DFT results

Task: estimate the r2SCAN+rVV10 result for BiOF(001) with a Ta$_{3}$N$_{5}$(110) overlayer.
Answer: W$_{sep}$ 0.96 J m⁻², minimum interfacial distance 2.15 angstrom and interface dipole potential step ΔV 0.95 eV

Q: What does r2SCAN+rVV10 give for Sr$_{2}$Nb$_{5}$O$_{9}$(001) with a ZrN(100) overlayer?
A: The W$_{sep}$ is 1.38 J m⁻², the minimum interfacial distance is 2.30 angstrom and the contact potential difference Φ(film) − Φ(substrate) is -0.77 eV.

Task: estimate the r2SCAN+rVV10 result for P-3m1 Sm2O2Se(01-11) on Imma SiB3(110).
Answer: W$_{sep}$ 1.31 J m⁻², minimum interfacial distance 1.45 angstrom and interface dipole potential step ΔV -1.26 eV

Q: What does r2SCAN+rVV10 give for SnS$_{2}$(0001) with a ZrTe$_{3}$(001) overlayer (remark: this method failed a lab check: work of separation)?
A: The W$_{sep}$ is 0.26 J m⁻².

Q: What does r2SCAN+rVV10 give for CaO(100) with a TaB$_{2}$(10-12) overlayer (remark: this method failed a lab check: work of separation)?
A: The W$_{sep}$ is 1.34 J m⁻².

Q: What does r2SCAN+rVV10 give for SrWO$_{4}$(001) with a NbAu$_{2}$(11-20) overlayer (remark: this method failed a lab check: work of separation)?
A: The W$_{sep}$ is 1.13 J m⁻².

Task: estimate the r2SCAN+rVV10 result for Ta$_{2}$C(0001) with a WN(0001) overlayer, fit 3.
Answer: W$_{sep}$ 6.57 J m⁻², minimum interfacial distance 2.64 angstrom and contact potential difference Φ(film) − Φ(substrate) 0.420 eV

Q: What does r2SCAN+rVV10 give for P63/mmc Ti2GaN(10-11) on Fm-3m Al(100)?
A: The W$_{sep}$ is 2.49 J m⁻², the minimum interfacial distance is 2.08 angstrom and the contact potential difference Φ(film) − Φ(substrate) is -0.371 eV.

Q: What does r2SCAN+rVV10 give for TaO$_{2}$(100) with a V$_{3}$Sn(110) overlayer?
A: The W$_{sep}$ is 3.18 J m⁻², the minimum interfacial distance is 1.96 angstrom and the contact potential difference Φ(film) − Φ(substrate) is -0.45 eV.

Q: What does r2SCAN+rVV10 give for hexagonal C(0001) with a Cu$_{2}$SnTe$_{3}$(101) overlayer?
A: The W$_{sep}$ is 0.216 J m⁻², the minimum interfacial distance is 3.56 angstrom and the contact potential difference Φ(film) − Φ(substrate) is 0.0881 eV.

Task: estimate the r2SCAN+rVV10 result for SrGd$_{2}$O$_{4}$(001) with a TaSb$_{2}$(10-1) overlayer (remark: this method failed a lab check: work of separation).
Answer: W$_{sep}$ 0.729 J m⁻²

Task: estimate the r2SCAN+rVV10 result for Ga$_{2}$AsP(100) [zincblende (110)] with a GaAs(110) overlayer, fit 3.
Answer: W$_{sep}$ 1.02 J m⁻², minimum distance across the interface 2.36 angstrom and interfacial dipole shift -0.09 eV

Task: estimate the r2SCAN+rVV10 result for Ga$_{2}$AsP(001) [zincblende (100)] with a Sr$_{3}$Ti$_{2}$O$_{7}$(001) overlayer.
Answer: W$_{sep}$ 1.17 J m⁻², minimum interfacial distance 1.90 angstrom and interface dipole potential step ΔV -2.97 eV

Task: estimate the r2SCAN+rVV10 result for ZnAs(010) with a PtIn$_{2}$(110) overlayer (remark: this method failed a lab check: work of separation).
Answer: W$_{sep}$ 1.39 J m⁻²

Q: What does r2SCAN+rVV10 give for the interface between TiN(001) and TaSi$_{2}$(0001)?
A: The W$_{sep}$ is 2.62 J m⁻², the effective work of adhesion min(W$_{sep}$, 2γ_metal) is 2.62 J m⁻² and the interfacial distance is 2.34 angstrom.

Q: What does r2SCAN+rVV10 give for P-3m1 Zr5Te6(10-11) on R-3m Ti8C5(01-12)?
A: The W$_{sep}$ is 1.63 J m⁻², the minimum interfacial distance is 2.31 angstrom and the contact potential difference Φ(film) − Φ(substrate) is 0.40 eV.

Q: What does r2SCAN+rVV10 give for Imma Ca3GeO(121) on Pm-3m SrTiO3(110), fit 2?
A: The W$_{sep}$ is 1.09 J m⁻² and the minimum interfacial distance is 2.30 angstrom.

Q: What does r2SCAN+rVV10 give for Rb$_{2}$Te(111) with a Na$_{2}$Te(111) overlayer?
A: The W$_{sep}$ is 0.243 J m⁻², the minimum interfacial distance is 3.23 angstrom and the interface dipole potential step ΔV is 0.251 eV.

Task: estimate the r2SCAN+rVV10 result for AlN(10-10) with a Ti$_{2}$O(0001) overlayer (remark: this method failed a lab check: work of separation).
Answer: W$_{sep}$ 3.03 J m⁻²

Q: What does r2SCAN+rVV10 give for CuGaSe$_{2}$(101) with a KMgH$_{3}$(110) overlayer, fit 2?
A: The W$_{sep}$ is 0.921 J m⁻², the minimum interfacial distance is 1.57 angstrom and the interface dipole potential step ΔV is -1.38 eV.

Q: What does r2SCAN+rVV10 give for Pm-3m KZnF3(100) on Pnma CaZrO3(010)?
A: The W$_{sep}$ is 2.22 J m⁻², the minimum interfacial distance is 1.92 angstrom and the interface dipole potential step ΔV is 0.835 eV.

Task: estimate the r2SCAN+rVV10 result for Rh(111) on OsO2(101) (rutile structure).
Answer: W$_{sep}$ 2.72 J m⁻², effective work of adhesion min(W$_{sep}$, 2γ_metal) 2.72 J m⁻², contact angle 89 deg and interfacial distance 1.70 angstrom

Task: estimate the r2SCAN+rVV10 result for Ti(0001) with a Fe(110) overlayer.
Answer: W$_{sep}$ 4.93 J m⁻² and minimum interfacial distance 2.35 angstrom

Q: What does r2SCAN+rVV10 give for Ibam Ba2ZnAs2(010) on P42/mnm SnO2(110)?
A: The W$_{sep}$ is 1.37 J m⁻², the minimum interfacial distance is 2.80 angstrom and the interface dipole potential step ΔV is -2.81 eV.

Q: What does r2SCAN+rVV10 give for LiO(0001) with a monoclinic MoO$_{2}$(010) overlayer (remark: this method failed a lab check: work of separation)?
A: The W$_{sep}$ is 0.701 J m⁻².

Task: estimate the r2SCAN+rVV10 result for F-43m SiGe(110) on P6322 CaTa4O11(11-20).
Answer: W$_{sep}$ 1.16 J m⁻², minimum interfacial distance 1.64 angstrom and interface dipole potential step ΔV -0.60 eV

Q: What does r2SCAN+rVV10 give for c-BN(110) with a Zr$_{2}$InN(0001) overlayer (remark: this method failed a lab check: work of separation)?
A: The W$_{sep}$ is 2.94 J m⁻².

Q: What does r2SCAN+rVV10 give for hexagonal MoTe$_{2}$(0001) with a WS$_{2}$(0001) overlayer?
A: The W$_{sep}$ is 0.321 J m⁻², the minimum interfacial distance is 3.67 angstrom and the interface dipole potential step ΔV is 0.0500 eV.

Q: What does r2SCAN+rVV10 give for OsSb$_{2}$(110) with a KErTe$_{2}$(10-14) overlayer?
A: The W$_{sep}$ is 0.53 J m⁻², the minimum interfacial distance is 2.93 angstrom and the interface dipole potential step ΔV is -0.51 eV.

Task: estimate the r2SCAN+rVV10 result for P-3m1 Nd2O2Se(01-11) on P4/mmm K2PdCl4(111).
Answer: W$_{sep}$ 0.465 J m⁻², minimum interfacial distance 2.71 angstrom and interface dipole potential step ΔV 0.106 eV

Q: What does r2SCAN+rVV10 give for Al(111) with a PdCu$_{3}$(111) overlayer?
A: The W$_{sep}$ is 3.23 J m⁻², the minimum interfacial distance is 2.38 angstrom and the contact potential difference Φ(film) − Φ(substrate) is 0.83 eV.

Q: What does r2SCAN+rVV10 give for YNiSb(110) with an AuSn$_{4}$(010) overlayer, fit 2 (remark: this method failed a lab check: work of separation)?
A: The W$_{sep}$ is 1.41 J m⁻².